According to r2SCAN+U, Sr₇CaMn₅Ti₃O₂₄ (space group #8) has a field gradient Vzz (Ca) of -0.89 ×10²¹ V/m², a field gradient's asymmetry (Ca) of 0.27, a quadrupole coupling size (Ca) of 0.882 MHz and a highest NQR line (Ca) of 0.187 MHz.
According to r²SCAN, K2RaTa2O7 (space group I4/mmm) has a field gradient Vzz (Ta) of -10.3 ×10²¹ V/m², a field gradient's asymmetry (Ta) of 0.00, a quadrupole coupling size (Ta) of 787 MHz and a highest NQR line (Ta) of 169 MHz.
At the r2SCAN+rVV10 level, WMo₃Se₂S₆ (space group #187) shows a field gradient Vzz (W) of -18.4 ×10²¹ V/m², a field gradient's asymmetry (W) of 0.00, a field gradient Vzz (Se) of -9.64 ×10²¹ V/m² and a field gradient's asymmetry (Se) of 0.00.
At the r2SCAN+U+rVV10 level, NiTeO₄ (space group #10) shows a field gradient Vzz (Ni) of 6.88 ×10²¹ V/m², a field gradient's asymmetry (Ni) of 0.03, a quadrupole coupling size (Ni) of 26.9 MHz, a highest NQR line (Ni) of 13.5 MHz, a field gradient Vzz (Te) of -25.5 ×10²¹ V/m² and a field gradient's asymmetry (Te) of 0.48.